Computed values

* Ag2TeSe3 [Cc]: r²SCAN+rVV10 density 7.05 g/cm³
* YPd2Ga2 [I4/mmm, No. 139]: DFT (r2SCAN) density 7.88 g/cm³
* SrAuP [P63/mmc]: DFT (r2SCAN) density 7.547 g/cm³, mean distance to the nearest neighbour 2.768 Å, lattice constant a 4.346 Å, lattice constant c 8.491 Å, mean distance from the P site to its 3 nearest neighbours 2.509 Å
* Sc2Ge2TeF13 [P21/c, No. 14]: r²SCAN+rVV10 density 4.23 g/cm³, energy above competing phases 47 meV/atom, cohesive energy 4.87 eV/atom
* Ba2AlTaO6 (barium aluminum tantalate) [Fm-3m, No. 225]: DFT (r2SCAN) density 7.58 g/cm³, energy above competing phases 0 meV/atom, cohesive energy 6.57 eV/atom
* YB2C [Pbam, No. 55]: DFT (r2SCAN) density 4.73 g/cm³, energy above competing phases -8 meV/atom, cohesive energy 6.64 eV/atom, states at Fermi level 0.20 per eV per atom
* MgTiTaN3 [C2/m, No. 12]: DFT (r2SCAN) density 8.17 g/cm³, energy above competing phases 70 meV/atom, cohesive energy 6.28 eV/atom, states at Fermi level 0.33 per eV per atom
* Fe3GaGeTe3 [P-3m1, No. 164]: DFT (r2SCAN) density 6.22 g/cm³, energy above competing phases 33 meV/atom, cohesive energy 3.60 eV/atom, states at Fermi level 0.34 per eV per atom
* LaPtInH2 [P63/mmc, No. 194]: DFT (r2SCAN) density 9.35 g/cm³, energy above competing phases 0 meV/atom, cohesive energy 4.10 eV/atom, states at Fermi level 0.51 per eV per atom
* Ag4Au5Ga2 [Pbam, No. 55]: DFT (r2SCAN) density 13.68 g/cm³, energy above competing phases 23 meV/atom, cohesive energy 3.22 eV/atom, states at Fermi level 0.28 per eV per atom
* NbN (niobium nitride) [Pm-3m, No. 221]: DFT (r2SCAN) density 6.97 g/cm³, cohesive energy 6.34 eV/atom, states at Fermi level 0.846 per eV per atom [measured: NbN (NaCl type, Fm-3m): cohesive energy 7.49 eV per atom; NbN (fcc, Fm-3m): density 8.4 g/cm³ (298 K)]
* SrCo2GeO6 [P-1, No. 2], spin-restricted: r²SCAN+U density 5.05 g/cm³
* amorphous Si-Al-B-Ca-O-N (cation ratio Si:Al:B:Ca = 51:23:16:10, N/(N+O) = 0.29): r²SCAN+rVV10 (remark: a learned potential made the glass) density 2.684 g/cm³, Young's modulus 115.300 GPa, mean coordination of the cations 4.121, mean bond length 1.795 Å, formation energy -2.416 eV/atom
* amorphous SiAlGeOx (Si:Al:Ge = 54:28:18): r²SCAN+rVV10 (remark: a learned potential made the glass) density 2.69 g/cm³
* Y4AlSi3 [I4/mcm, No. 140]: DFT (r2SCAN) density 4.34 g/cm³, energy above competing phases 91 meV/atom, cohesive energy 4.99 eV/atom, states at Fermi level 0.41 per eV per atom
* Ti3GeO8 [Amm2, No. 38]: DFT (r2SCAN) density 4.69 g/cm³, energy above competing phases 32 meV/atom, cohesive energy 6.31 eV/atom
* YSbSe [P4/nmm, No. 129]: DFT (r2SCAN) density 6.30 g/cm³, energy above competing phases 8 meV/atom, cohesive energy 4.59 eV/atom, states at Fermi level 0.07 per eV per atom
* GaSiO3 [P-31m, No. 162]: r²SCAN+rVV10 density 4.27 g/cm³, energy above competing phases 43 meV/atom, cohesive energy 5.79 eV/atom
* amorphous SiLiAlBOx (Si:Li:Al:B = 46:25:21:8): r²SCAN+rVV10 (remark: a learned potential made the glass) density 2.341 g/cm³, Young's modulus 68.050 GPa, mean coordination of the cations 3.836, mean bond length 1.727 Å, formation energy -2.913 eV/atom
* LiCuIn2Se4 [I-4, No. 82]: DFT (r2SCAN) density 5.05 g/cm³, energy above competing phases 4 meV/atom, cohesive energy 3.35 eV/atom
* NbC (niobium monocarbide) [P-6m2, No. 187], spin-restricted: DFT (r2SCAN) density 7.51 g/cm³, cohesive energy 7.22 eV/atom, states at Fermi level 0.793 per eV per atom [measured: NbC (B1, Fm-3m): cohesive energy 1570 kJ/mol; NbC (NaCl type, Fm-3m): density 7.85 g/cm³ (X-ray density)]
* MgTiN2 [R-3m, No. 166]: DFT (r2SCAN) density 4.26 g/cm³, energy above competing phases -119 meV/atom, cohesive energy 5.56 eV/atom
* MoCrAl3Si [C2, No. 5]: DFT (r2SCAN) density 4.94 g/cm³, energy above competing phases 115 meV/atom, cohesive energy 4.31 eV/atom, states at Fermi level 0.24 per eV per atom
* amorphous HfTiTaZrOx (Hf:Ti:Ta:Zr = 54:22:13:11): r²SCAN+rVV10 (remark: a learned potential made the glass) density 7.81 g/cm³
* Mg4InAsSe4 [R3m, No. 160]: DFT (r2SCAN) density 3.72 g/cm³, energy above competing phases 28 meV/atom, cohesive energy 3.45 eV/atom
* MgGa2SiN4 [I-42m, No. 121]: r²SCAN+rVV10 density 4.72 g/cm³, energy above competing phases 29 meV/atom, cohesive energy 5.02 eV/atom
* Mg8Sn7BAs16 [I-4, No. 82]: HSEsol density 4.49 g/cm³, energy above competing phases 71 meV/atom
* chalcopyrite BeGeAs2: DFT (r2SCAN) density 4.85 g/cm³, energy above competing phases -64 meV/atom
* MoTe3O12 [P21]: r²SCAN+rVV10 density 5.67 g/cm³, energy above competing phases 30 meV/atom, cohesive energy 4.22 eV/atom
* W–Co–Zr–Si glass (68 at.% W, 12 at.% Co, 8 at.% Zr and 12 at.% Si): DFT (r2SCAN) (remark: a learned potential made the glass) density 15.1 g/cm³
* InAl3As4 [P-43m, No. 215], -0.8% strain applied along the [001] axis: DFT (r2SCAN) density 4.275 g/cm³, mean distance to the nearest neighbour 2.484 Å, shortest distance from Al to its first shell of neighbours 2.466 Å, longest distance from Al to its first shell of neighbours 2.467 Å, mean transverse strain 0.268 %
* AgCrIrO6 [P-31c]: DFT (r2SCAN) density 7.27 g/cm³